{"formula": "NbOCl2Br", "sg": "C2/m", "xc": "r²SCAN+D3(BJ)", "mean distance from the Nb site to its 2 nearest neighbours [Å]": 1.911}